DFT results

When In$_2$AlGaP$_2$Sb$_2$ (space group Cm) ((010) biaxial strain, ε = -2.4%) is calculated with PET-MAD-S 1.6 (machine-learned potential) (remark: without LO-TO splitting), the highest-frequency Γ mode without LO–TO splitting is 371 1/cm.

We ran r²SCAN on Na2BaPtO4 (space group I-4m2) and found that its lowest zone-center optical phonon frequency (negative if imaginary) is 41.61 1/cm.